DFT results

trigonal Al₅InAs₃P₃ in P3m1, #156 (under uniaxial strain of -0.75% in the [112̄0] direction) was studied in r²SCAN, where its hole mass (harmonic mean over directions) equals 0.329 m_e, its energy relative to the unstrained cell equals 0.478 meV/atom and its uniaxial stress, positive in tension equals -0.903 GPa.

Within r2SCAN+rVV10, monoclinic C₃H₃O₃F₄ in C2/c, #15 is found to have a hole mass (at 29° from the normal to the ab plane) of 2.0 m_e, a hole mass (at 8° from [10−1]) of 24 m_e and a hole mass (along b) of 41 m_e.

Within r²SCAN, monoclinic Ti₇Zr₅O₂₄ in P2, #3 is found to have a hole Frohlich coupling of 3.16, a hole polaron binding of 241 meV and a mean longitudinal polar phonon of 73 meV.

rhombohedral Ti₅Al₂N₃ in R3̄m, #166 was studied in r²SCAN (remark: metallic, and in good metals electrons carry most of the heat), where its bulk over shear modulus equals 1.38, its longitudinal sound speed equals 8.91 km/s, its transverse sound speed equals 5.41 km/s, its mean sound speed equals 5.98 km/s, its Debye temperature equals 770 K and its minimum lattice thermal conductivity equals 2.1 W/(m K).

triclinic IrInO in P1̄, #2 was studied in r²SCAN, where its volume equals 14.5 Å³ per atom.

Within HSE, trigonal Cr₂FeCsO₈ in P3̄, #147 is found to have a calculated least direct gap of 3.30 eV.

Within r2SCAN+rVV10, orthorhombic MgRbCs₂Cl₅ in Immm, #71 is found to have a distance to the next valence band of 0.02 eV.

Measurements on TiOCl (Pmmn) find a band gap of 1.8 eV (bulk). Within B3LYP, TiOCl in Pmmn (remark: it relaxed far from the starting structure) is found to have a calculated band gap of 2.56 eV.